DFT results

- Rb₂GeClI₃ [Immm, No. 71]: hybrid DFT (HSE06) E_f -1.23 eV atom⁻¹
- CuAl₂(110)/YPt₂(111) junction: r2SCAN+rVV10 work of separation per unit area 3.39 J m⁻², minimum distance across the interface d_min 2.43 Å, contact potential across the interface -0.46 eV